DFT results

potassium molybdenum bromide (K₃Mo₂Br₉) (P6₃/m) / r²SCAN+U+rVV10 / Curie–Weiss θ -260 K